{"compound": "TiIr2Cu", "space_group": "P4/mmm", "method": "PET-OMat-S (machine-learned potential)", "shear modulus (Hill average) [GPa]": 101.7, "Young's modulus (Hill average) [GPa]": 265.8, "elastic constant C11 [GPa]": 330.5, "elastic constant C12 [GPa]": 149.8, "elastic constant C13 [GPa]": 202.2, "elastic constant C33 [GPa]": 293.1}